With rigid-ion Morse (force field), we obtain for ordered Si$_{0.25}$Ge$_{0.75}$O$_2$ in P3m1 a conventional cell volume (12 atoms) of 237.9 Å³. With MACE-MPA-0 (machine-learned potential), we obtain for K$_2$AgAuSeS in Cm a unit cell volume of 661.5 Å³, a number of formula units Z of 4 and a volume per atom of 27.56 Å³. Calculations on full-Heusler Ni$_2$TiIn with PBE0 yield a unit cell volume (16 atoms) of 223.0 Å³. Calculations on Ti$_3$Cu$_4$ in I4/mmm with r2SCAN yield a volume of the unit cell (14 atoms) of 191.8 Å³ and a volume per atom of 13.70 Å³. With r2SCAN+U, we obtain for NaFe$_2$O$_4$ in P$\bar{1}$ a conventional cell volume of 83.65 Å³, a number of atoms in the cell of 7 and a volume per atom of 11.95 Å³. With PET-MAD-S 1.6 (machine-learned potential), we obtain for Pb$_5$STe$_4$ in I4/mmm a cell volume of 670.1 Å³, a number of formula units Z of 2 and a volume per atom of 33.50 Å³. Calculations on BaIrBi2 in Cmcm with PET-OMat-S (machine-learned potential) yield a cell volume V of 493.1 Å³ and a number of formula units Z of 4. With r2SCAN, we obtain for KPb$_2$ in Imma a unit cell volume (Z = 4) of 433.0 Å³. With r2SCAN+rVV10, we obtain for Sr3P2H4 in Pna21 a volume of the unit cell (36 atoms) of 698.0 Å³. Calculations on NbGe$_2$O$_6$ in P$\bar{3}$1m with PBEsol yield a unit-cell volume of 91.59 Å³ and a number of atoms in the cell of 9. Calculations on InGaSb$_2$ in P3m1 with LDA yield a cell volume V of 123.0 Å³ and a number of formula units Z of 1. Calculations on InAl3N2As2 in Pm with PET-MAD-S 1.6 (machine-learned potential) yield a unit-cell volume of 138.3 Å³ and a number of atoms in the cell of 8.